Simulation summary

| Compound | Space group | Case | Theory | Result |
|---|---|---|---|---|
| Zr4AlC3 | P63/mmc, no. 194 | - | r²SCAN | net spin moment 0.00 μB per atom |
| LuRh2Ni | P4/mmm, no. 123 | lattice parameters set to LuPt2Ni values | mTASK | DOS near EF (about ±0.2 eV) 0.801 states/eV per atom; mean Fermi velocity ⟨vF⟩ 4.043 10⁵ m/s; DOS spin polarization near EF -27.71 %; largest atomic spin magnetic moment 0.806 μ_B |
| Na6MnSe4 | P63mc | at 300 K | r2SCAN+rVV10 | frequency at which the normalised accumulated lattice thermal conductivity for 100 nm crystallites reaches 50% 34 cm^-1; frequency at which the normalised accumulated lattice thermal conductivity for 100 nm crystallites reaches 90% 96 cm^-1 |
| Zr6SnO2F22 | P63mc, no. 186 | - | HSE06 | theoretical smallest direct band-gap energy Eg,dir 6.22 eV; theoretical band gap with SOC 6.19 eV; theoretical min. direct gap (incl. SOC) 6.20 eV |
| NbPdAl | P63/mmc | - | GGA-PBEsol | in-plane ρλ product 17.15 10⁻¹⁶ Ω m²; (ρλ)_c 5.077 10⁻¹⁶ Ω m²; Poisson's ratio νH in the Hill approximation 0.359; aggregate compressional wave velocity VP 5.546 km/s; isotropic aggregate VS 2.603 km/s; θD^el 350.2 K |
| Pt2Sc2O7 | Fd-3m, no. 227 | free holes | r2SCAN with spin–orbit coupling | maximum S²σ/τ at 300 K 19 ×10¹⁰ W/(m K² s); maximum S²σ/τ at 600 K 25 ×10¹⁰ W/(m K² s); maximum S²σ/τ at 900 K 25 ×10¹⁰ W/(m K² s) |
| KTlI2 (11-20) surface | R-3m, no. 166 | 9.8 Å thick layer | GGA-PBEsol | E_vac − E_CBM 2.24 eV |
| MgZrAl | P-62m | (10-10) surface, 13.6 Å film | WC | DOS near EF (about ±0.2 eV) 0.810 states/eV per atom |